Calculations on KSrNpBr6 [P-31c] with r2SCAN+U yield an E_above_hull of 37 meV atom⁻¹ and a density of 3.90 g/cm^3. With r2SCAN+rVV10, we obtain for Rb2SmTmS4 [P2/m] (remark: 4f levels left out) an E_above_hull of 5 meV atom⁻¹ and a density of 4.73 g/cm^3. Calculations on Sr2MnPdO6 [R-3] with r2SCAN+U yield an E_above_hull of 64 meV atom⁻¹ and a density of 6.14 g/cm^3. With DFT-r2SCAN, we obtain for Na4(AsO4)(OH) [Pnma] an E_above_hull of 0.0 meV atom⁻¹, an E_coh of 3.91 eV atom⁻¹ and a density of 3.05 g/cm^3. With r2SCAN+rVV10, we obtain for Bi8AuAsCl9 [P2_1/c] an E_above_hull of 0.0 meV atom⁻¹, an E_coh of 2.85 eV atom⁻¹, a density of 6.99 g/cm^3 and a ΔEf with SOC of -0.745 eV atom⁻¹. With r2SCAN+U, we obtain for Li2CoP2O7 [C2/c] an E_above_hull of 25 meV atom⁻¹ and a density of 2.74 g/cm^3. With DFT-r2SCAN, we obtain for KZn2(HPO4)(PO4) [P-1] an E_above_hull of 0.0 meV atom⁻¹, an E_coh of 4.69 eV atom⁻¹ and a density of 3.00 g/cm^3. Calculations on K2VOF5 [Cm] with DFT-r2SCAN yield an E_above_hull of 45 meV atom⁻¹, an E_coh of 4.51 eV atom⁻¹ and a density of 2.70 g/cm^3.